Computed values

Crystal & Space group & Functional & Remark & Result \\
\hline
Al2 Ba1 Se4 & Cccm, orthorhombic & GGA-PBEsol & - & conventional cell volume (Z = 4) 784.0 Å³ \\
Ni1 O6 Sr2 U1 & Fm-3m, cubic & r²SCAN & - & conventional cell volume (Z = 4) 545.1 Å³ \\
TaMoPt2Al4 & Pmmm & r²SCAN+SOC & - & conventional cell volume (Z = 1) 121.5 Å³ \\
Fe1 Sb2 Zr6 & P-62m, hexagonal & MACE-MPA-0 (machine-learned potential) & - & conventional cell volume 191.2 Å³; number of formula units Z 1 \\
Ca1 Pt2 Sn1 & P6₃/mmc, hexagonal & r²SCAN & - & conventional cell volume (8 atoms) 162.7 Å³ \\
Al2 As1 Ga1 In1 P3 & Pmm2, orthorhombic & GGA-PBE & - & conventional cell volume 182.4 Å³; number of atoms in the cell 8 \\
Ge1 O8 Ti1 Zr2 & Pmmm, orthorhombic & rigid-ion Morse (force field) & - & conventional cell volume 137.9 Å³; number of formula units Z 1 \\
Bi1 Cs12 Sb3 & Pm-3m, cubic & PET-OMAD-S+D3(BJ) (machine-learned potential) & - & conventional cell volume 677.6 Å³; number of formula units Z 1; volume per atom 42.35 Å³ \\
Mo3 Ta2 W1 & Amm2, orthorhombic & GGA-PBEsol & - & conventional cell volume 192.7 Å³; number of atoms in the cell 12 \\
Ag5 Au4 & I4/mmm, tetragonal & SevenNet-0 (machine-learned potential) & - & conventional cell volume (18 atoms) 325.2 Å³ \\
O1 Y3 & R-3c, rhombohedral & r²SCAN & - & conventional cell volume (hexagonal axes, Z = 6) 559.2 Å³ \\
Cu6 S5 Se1 & Cm, monoclinic & AM05 & - & conventional cell volume 403.4 Å³; number of atoms in the cell 24; volume per atom 16.81 Å³ \\
F6 Li1 Pa1 & Fm-3m, cubic & r²SCAN & - & conventional cell volume 558.1 Å³; number of formula units Z 4 \\
B2 La1 Ni1 & Amm2, orthorhombic & r²SCAN & - & conventional cell volume 123.7 Å³; number of atoms in the cell 8 \\
gamma-CuTi-type ZrAg & - & EAM (force field) & doubtful: it relaxed to a cell whose proportions differ from the given one's by over 8% & conventional cell volume 81.42 Å³; number of atoms in the cell 4; volume per atom 20.35 Å³ \\
Co1 Ta1 & Cmcm, orthorhombic & EAM (force field) & doubtful: it relaxed to a cell whose proportions differ from the given one's by over 8% & conventional cell volume (Z = 12) 347.4 Å³ \\
aluminum monosulfide & Imm2, orthorhombic & r²SCAN & - & conventional cell volume (Z = 4) 187.4 Å³ \\
tetragonal VIr & - & GGA-PBEsol & - & conventional cell volume 26.92 Å³; number of formula units Z 1 \\
B1 Ga1 Sb2 & P-6m2, hexagonal & rev-vdW-DF2 & - & conventional cell volume (4 atoms) 89.80 Å³ \\
Cd1 Tl1 & P4/mmm, tetragonal & GGA-PBEsol & - & conventional cell volume (Z = 1) 50.33 Å³ \\
Mg1 O6 Ta2 Tl1 & R3, rhombohedral & r²SCAN & - & conventional cell volume (hexagonal axes, Z = 3) 370.8 Å³ \\
Ti₃ZnC₂ MAX phase & - & r²SCAN & - & conventional cell volume 150.7 Å³; number of formula units Z 2 \\
Cl15 K3 Nb2 & C2, monoclinic & r²SCAN+rVV10 & - & conventional cell volume 1136 Å³; number of formula units Z 2 \\
Al3 B2 Ga1 N6 & P3m1, trigonal & PET-MAD-S 1.6 (machine-learned potential) & - & conventional cell volume 109.3 Å³; number of formula units Z 1 \\
Ag2 P1 Rb1 S4 & I-42m, tetragonal & r²SCAN+rVV10 & - & conventional cell volume (16 atoms) 364.2 Å³ \\
As2 Ca1 Cd2 & P-3m1, trigonal & PBE+D3(BJ) & - & conventional cell volume (Z = 1) 118.3 Å³ \\
Al1 B1 O4 V1 & Cmcm, orthorhombic & r²SCAN+U & - & conventional cell volume (28 atoms) 255.9 Å³ \\
Co1 Ni3 Si8 & R-3m, rhombohedral & LDA & - & conventional cell volume (hexagonal axes) 448.4 Å³; number of atoms in the cell 36 \\
InGa4PSb4 & Cm & GGA-PBEsol & - & conventional cell volume 556.0 Å³; number of formula units Z 2; volume per atom 27.80 Å³ \\
NbPt3Al2 & P4/mmm & SevenNet-l3i5 (machine-learned potential) & - & conventional cell volume 92.26 Å³; number of formula units Z 1; volume per atom 15.38 Å³ \\
Ca2 Te3 Zn1 & Immm, orthorhombic & GGA-PBEsol & - & conventional cell volume (Z = 2) 343.3 Å³; volume per atom 28.61 Å³ \\
Ga2 O9 Y4 & P2₁/c, monoclinic & r²SCAN & - & conventional cell volume (Z = 4) 841.2 Å³ \\